At the r2SCAN with HSE06 band edges level, K2ZrSi3O9 in P63/m shows an n-type doping limit (E_CBM − EF) of 0.88 eV.